Computed values

AlAsP (56.25% P)/GaAs interface on GaAs(001)
functional: HSE06 + spin-orbit coupling
conduction-band edge of GaAs above that of AlAs0.4375P0.5625: 0.166 eV
valence-band edge of AlAs0.4375P0.5625 above that of GaAs: -0.764 eV
computed band gap E_g of AlAs0.4375P0.5625: 1.902 eV
computed band gap E_g of GaAs: 1.304 eV

SrCaSi [Pnma], hole carriers
functional: r2SCAN + spin-orbit coupling
remark: The undoped crystal's own electrons and holes change the coefficient by 10 μV/K or more up to 10¹⁸ per cm³ at 600 K and up to 10¹⁹ at 900 K, and the second set's often at heavier doping and lower temperature too. Those values, of which some even have their sign reversed, hang on the gap, and on giving electrons and holes the same relaxation time. r2SCAN usually makes a gap too narrow
Seebeck coefficient α for a doping density of 1e+18/cm³ at 900 K: -166 uV/K
Seebeck coefficient α for a doping density of 1e+19/cm³ at 900 K: 400 uV/K
Seebeck coefficient α for a doping density of 1e+20/cm³ at 900 K: 335 uV/K
Seebeck coefficient α for a doping density of 1e+21/cm³ at 900 K: 155 uV/K

MgNbFe4 [F-43m]
functional: r2SCAN
B_0: 144 GPa

Mn4C [Pm-3m]
functional: r2SCAN
remark: doubtful
polycrystalline shear modulus in the Voigt-Reuss-Hill approximation: 44.82 GPa
Hill-averaged Young's modulus: 119.2 GPa
single-crystal elastic constant C11: 145.6 GPa
single-crystal elastic constant C12: 101.6 GPa
VRH Poisson's ratio: 0.329
polycrystalline longitudinal sound velocity: 5.283 km/s

Tl2CeAg2Se4 [C2/m]
functional: HSE06
computed band gap E_g: 1.24 eV

rhombohedral GeTe, substitutional chlorine on the tellurium site, at the defect's most favorable μ limit
functional: r2SCAN+rVV10 with HSE06 band edges
remark: further charges may be stable
formation energy (E_F = E_g/2): 1.11 eV

c-BN(110) covered by cubic ScAl3(110)
functional: r2SCAN+rVV10
shortest interfacial contact distance: 2.04 Å
interface dipole potential: -0.98 eV

ordered Sc1.5Al1.5NO3 [C2/m]
functional: r2SCANh
computed largest energy gap near the Fermi level: 4.171 eV
computed energy separation between the highest filled and lowest empty states: 4.171 eV

C10H14O2 [P2_1/c]
functional: r2SCAN+rVV10
computed band gap E_g: 3.57 eV

Sc4Al3Ge [Pmm2]
functional: r2SCAN
Sc 3d orbital occupancy per atom: 1.8
normalized first moment of the occupied Sc 3d projected density of states about E_F: -1.30 eV
Al 3p orbital occupancy per atom: 2.5
normalized first moment of the occupied Al 3p projected density of states about E_F: -2.15 eV
Ge 4s orbital occupancy per atom: 1.3
normalized first moment of the occupied Ge 4s projected density of states about E_F: -8.82 eV

Fe4AlGe [Pmc21]
functional: r2SCAN
Ge 4p orbital occupancy per atom: 3.2
normalized first moment of the occupied Ge 4p projected density of states about E_F: -4.61 eV

non-crystalline Al20.7Si13.1P2.5O63.6
functional: r2SCAN+rVV10
remark: a learned potential made the glass
harmonic heat capacity at 100 K: 0.254 J/g·K
harmonic heat capacity at 150 K: 0.414 J/g·K
harmonic heat capacity at 200 K: 0.552 J/g·K
harmonic heat capacity at 250 K: 0.667 J/g·K
harmonic heat capacity at 300 K: 0.761 J/g·K
harmonic heat capacity at 400 K: 0.899 J/g·K

(001)-oriented Li15TlTa16O48 surface [P-1]
functional: r2SCAN
remark: may be polar
E_surf: 0.65 J/m²

Y6AuTe5 [C2/m]
functional: r2SCAN+rVV10
intraband plasma frequency: 2.34 eV
RMS Fermi velocity: 4.72 ×10⁵ m/s
ρ_0λ product: 43.0 ×10⁻¹⁶ Ω m²
smallest intraband plasma frequency: 2.19 eV
highest plasma frequency ω_p in any direction: 2.43 eV
product of resistivity and electron mean free path along the most favourable axis: 39.5 ×10⁻¹⁶ Ω m²

Ta6PtAg [Pm-3]
functional: PBEsol
lowest zone-center optical phonon frequency (negative if imaginary): 85.15 cm^-1

bilayer RhTe2
functional: r2SCAN+rVV10
remark: this method failed a lab check: work of separation
work of adhesion (W_ad): 0.820 J/m²